First-principles data

When CsBa2SnS4Cl (I4/mcm) is calculated with r²SCAN+rVV10, the average on-site force constant of Cs is 32 N/m, the average on-site force constant of Ba is 68 N/m, the average on-site force constant of Sn is 249 N/m, the average on-site force constant of S is 100 N/m and the average on-site force constant of Cl is 37 N/m.

We ran r²SCAN+rVV10 on Cl₆MgRbTl (P312) and found that its convex hull distance ΔE_hull is 16 meV per atom, its cohesive energy is 3.12 eV per atom, its mass per unit volume is 3.23 g/cm3 and its E_form (SOC) is -1.681 eV per atom.

We ran r²SCAN + SOC on n-type carriers in Bi-I (remark: The undoped crystal's own electrons and holes change the coefficient by 10 μV/K or more up to 10¹⁹ per cm³ at 300 K, up to 10¹⁹ at 600 K and up to 10²⁰ at 900 K, and the second set's often at heavier doping and lower temperature too. Those values hang on the overlap, and on giving electrons and holes the same relaxation time. r2SCAN can close a real gap. HSE06 gives these bands no gap) and found that its 900 K Seebeck coefficient when doped to 1e+18 carriers per cubic centimeter is -13 μV/K, its 900 K Seebeck coefficient when doped to 1e+19 carriers per cubic centimeter is -24 μV/K, its 900 K Seebeck coefficient when doped to 1e+20 carriers per cubic centimeter is -96 μV/K and its 900 K Seebeck coefficient when doped to 1e+21 carriers per cubic centimeter is -133 μV/K.

We ran r²SCAN on BaPb (P1̄) (in the BaGa lattice) and found that its D(E) averaged from about 0.2 eV below to about 0.2 eV above E_F is 0.443 states/eV per atom.

We ran r²SCAN+rVV10 on GaPS₃Te (P1) and found that its electric field gradient V_zz at Te is -70.3 ×10²¹ V/m² and its asymmetry parameter of the electric field gradient at Te is 0.99.

We ran r²SCAN+rVV10 on Ru(0001)/Ta-terminated TaN(101̄2) (tungsten carbide type) and found that its work of separation is 4.89 J m-2, its W_adh (upper limit 2 × metal surface energy) is 4.89 J m-2, its Young contact angle θ_Y is 59 degrees and its separation between the metal and substrate slabs is 1.76 Å.

When Cu₃F₆Na (Cmmm) is calculated with r²SCAN+U, the Bader partial charge averaged over Na sites is 0.92 e, the Bader partial charge averaged over Cu sites is 1.21 e and the Bader partial charge averaged over F sites is -0.76 e.

When PdPt₂Y₃ (Cmmm) is calculated with r²SCAN, the Drude plasma frequency is 6.25 eV, the r.m.s. Fermi speed is 7.79 ×10⁵ m/s, the ρ·λ is 10.1 ×10⁻¹⁶ Ω m², the minimum plasma frequency is 5.91 eV, the ħω_p (max) is 6.51 eV and the resistivity–mean free path product along the best axis is 9.26 ×10⁻¹⁶ Ω m².

We ran r²SCAN+rVV10 on C₇H₅N (C2/c) and found that its Bader partial charge averaged over C sites is 0.10 e and its Bader partial charge averaged over N sites is -1.30 e.

When Li₃Nb₂O₆V (C2/m) is calculated with r²SCAN+U, the closest V–O contact distance is 2.01 Å, the closest Li–O contact distance is 2.02 Å and the closest Nb–O contact distance is 2.13 Å.

We ran r²SCAN+rVV10 on Rb4CeU3Te8 (R-3m) and found that its V/N is 39.1 Å³/atom.

When GeHf₂V₃ (P6₃/mmc) is calculated with r²SCAN, the Drude plasma frequency is 1.47 eV, the r.m.s. Fermi speed is 1.74 ×10⁵ m/s, the ρ·λ is 44.8 ×10⁻¹⁶ Ω m², the minimum plasma frequency is 1.35 eV, the ħω_p (max) is 1.68 eV and the resistivity–mean free path product along the best axis is 36.1 ×10⁻¹⁶ Ω m².

When MgO₁₀Pa₄ (I4/m) is calculated with r²SCAN, the Bader partial charge averaged over Mg sites is 1.80 e, the Bader partial charge averaged over Pa sites is 2.85 e and the Bader partial charge averaged over O sites is -1.32 e.

When O₆RhSmSr₃ (R3̄c) (T = 600 K) is calculated with r²SCAN, the phonon frequency at which cumulative κ_lat reaches 50% of the total is 65 1/cm and the phonon frequency at which cumulative κ_lat reaches 90% of the total is 183 1/cm.

We ran r²SCAN+rVV10 with HSE06 band edges on a Hg interstitial in ordered Hg₀.₇₅Cd₀.₂₅S (I4̄2m) (remark: further charges may be stable) and found that its (+/2+) level relative to the valence band maximum is 0.81 eV, its (+/2+) level's depth below the conduction band minimum is 0.01 eV, its (0/+) level relative to the valence band maximum is 0.82 eV and its (0/+) level's depth below the conduction band minimum is 0.00 eV.

We ran r²SCAN + SOC on n-type carriers in AsInS₃ (Cmc2₁) (remark: The undoped crystal's own electrons and holes change the coefficient by 10 μV/K or more up to 10¹⁸ per cm³ at 900 K, and the second set's often at heavier doping and lower temperature too. Those values hang on the gap, and on giving electrons and holes the same relaxation time. r2SCAN usually makes a gap too narrow. HSE06 gives these bands a gap of 1.48 eV) and found that its peak relaxation-time-normalized power factor at 600 K with S at least 100 μV K⁻¹ in absolute value is 20 ×10¹⁰ W/(m K² s).

When the (001) surface of Ni2PtF8 (C2/m) (12.5 Å film) is calculated with HSE06 (remark: not the ground state), the surface energy is 0.13 J m-2.

We ran rVV10 on ClHNa₂ (P4/mmm) and found that its average electron effective mass is 0.43 m0.

When IrSbTe (P2₁3) is calculated with GW (G₀W₀@r²SCAN), the calculated energy gap is 1.12 eV.

We ran r²SCAN on Mg6InGa5 (Immm) and found that its Bader partial charge averaged over Mg sites is 1.50 e, its Bader partial charge averaged over In sites is -1.33 e and its Bader partial charge averaged over Ga sites is -1.54 e.

We ran r²SCAN+U on clinoatacamite (ClCu₂H₃O₃) and found that its convex hull distance ΔE_hull is 0.0 meV per atom and its mass per unit volume is 3.76 g/cm3. Experimentally, ClCu2H3O3 (atacamite, Pnma) has a density of 3.77 g/cm³ (specific gravity).

We ran r²SCAN on IrP₂ (P2₁/c) (T = 300 K) and found that its phonon frequency at which cumulative κ_lat reaches 50% of the total is 83 1/cm and its phonon frequency at which cumulative κ_lat reaches 90% of the total is 135 1/cm.

When AlCrPa (C2/m) is calculated with r²SCAN, the Pa 6d electron count per atom (filled states) is 3.2, the occupied Pa 6d band center relative to the Fermi level is -2.30 eV, the Pa 5f electron count per atom (filled states) is 1.7, the occupied Pa 5f band center relative to the Fermi level is -1.05 eV, the Cr 3d electron count per atom (filled states) is 5.2 and the occupied Cr 3d band center relative to the Fermi level is -1.58 eV.

When AlNiTa (Imma) is calculated with optPBE-vdW, the V/N is 14.2 Å³/atom.